Calculated properties

compound; space group; theory; result
CuO₁₂Pd₇; P2/m; r2SCAN meta-GGA; "volume of the conventional unit cell 224.2 Å³; number of formula units Z 1"
GaIn₃SSe₃; P3m1; PBE+D3(BJ); unit cell volume (8 atoms) 218.4 Å³
CGe₁₀SiSn₄; P1; GFN1-xTB (tight binding); "cell volume V 379.0 Å³; number of formula units Z 1"
AgHf₂O₆Sc; I-42m; PET-OMat-S (machine-learned potential); volume of the conventional unit cell (20 atoms) 251.5 Å³
RuSc₆Se₂; P-62m; SevenNet-0 (machine-learned potential); "volume of the conventional unit cell (Z = 1) 179.4 Å³; volume per atom 19.93 Å³"
AsIr₂LaSi; P4/nmm; r2SCAN meta-GGA; "unit cell volume (Z = 2) 180.8 Å³; volume per atom 18.08 Å³"
Bi2O3; Fdd2; PBE+D3(BJ); "conventional cell volume 658.8 Å³; number of atoms in the cell 40; volume per atom 16.47 Å³"
B₅H₂K₃O₁₀; C2; r2SCANh; "unit cell volume 466.4 Å³; number of formula units Z 2"
Ca₅GaMg₄; P4/mmm; r2SCAN meta-GGA; "cell volume 297.0 Å³; number of formula units Z 1"
MoTi; Pm-3m; DFT (PBE); "cell volume V 31.67 Å³; number of atoms in the cell 2"
La₃S₃Se₂TeTl₃; Cm; r2SCAN meta-GGA; "cell volume V 766.4 Å³; number of atoms in the cell 24"
AgSn₂Y; P4/mmm; r2SCAN meta-GGA; "volume of the unit cell 93.92 Å³; number of formula units Z 1"
PbSe₂Zn; P3m1; RPBE; "unit cell volume (4 atoms) 132.5 Å³; volume per atom 33.12 Å³"
HgPb₂Se₄Zn; Pmmm; MACE-MPA-0 (machine-learned potential); "unit cell volume 211.6 Å³; number of formula units Z 1; volume per atom 26.45 Å³"
GeLa₂Ru; Amm2; DFT (PBE); "unit cell volume 203.7 Å³; number of atoms in the cell 8"
AlAs; -; PW91; volume of the unit cell (8 atoms) 191.0 Å³
Cr2Si4O11; C2/m; r2SCAN+U+rVV10; "cell volume V 459.7 Å³; number of atoms in the cell 34; volume per atom 13.52 Å³"
BaCaGe₂O₆; P4/mmm; DFT (PBEsol); "unit cell volume 112.6 Å³; number of formula units Z 1"
CuFeGe₃Mn; Imma; r2SCAN meta-GGA; conventional cell volume (Z = 4) 365.4 Å³
Cd₂MgO₃; P3m1; DFT (PBE); unit-cell volume (12 atoms) 185.1 Å³
delafossite CuInO2; R-3m; r2SCAN meta-GGA; conventional cell volume (hexagonal axes, Z = 3) 164.1 Å³
Al₆Co₈LiSi₂Sr₂; P4/mmm; r2SCAN meta-GGA; "conventional cell volume 292.2 Å³; number of formula units Z 1; volume per atom 15.38 Å³"
CsAg; Pm-3m; DFT (PBEsol); unit cell volume (2 atoms) 80.23 Å³
LiBe2AlS4; I-4; r2SCAN meta-GGA; "conventional cell volume 266.6 Å³; number of formula units Z 2; volume per atom 16.66 Å³"
CoMgSe₂; R3m; r2SCAN+rVV10; volume of the conventional unit cell (hexagonal axes, Z = 3) 283.1 Å³
Li4SeS3; P3m1; DFT (PBEsol); "unit cell volume 132.4 Å³; number of formula units Z 1; volume per atom 16.55 Å³"
AlNaO₆Si₂ jadeite; -; SevenNet-0 (machine-learned potential); unit-cell volume (40 atoms) 416.9 Å³
strontianite (CO₃Sr); Pnma; r2SCAN meta-GGA; "cell volume 258.4 Å³; number of formula units Z 4; volume per atom 12.92 Å³"
Ba4Pb2Zn4B14O31; P1; r2SCAN meta-GGA; cell volume V (Z = 1) 681.5 Å³
chalcopyrite As₂GeZn; -; vdW-DF3-opt2; "unit cell volume 366.9 Å³; number of formula units Z 4"
NaNO2; Imm2; optB88-vdW; "volume of the conventional unit cell 104.6 Å³; number of atoms in the cell 8; volume per atom 13.08 Å³"
Hf₂O₈SiSn; C2/m; DFT (PBEsol); "cell volume 266.9 Å³; number of atoms in the cell 24; volume per atom 11.12 Å³"